Computed values

formula & space group & functional & cohesive energy by AFQMC [eV per atom] & share of the cohesive energy that comes from correlation [%] \\
\hline
KGe$_2$N$_3$ & Cmc2$_1$, orthorhombic & AFQMC on cohesion (with the RPA's size correction) & 4.19 & 52 \\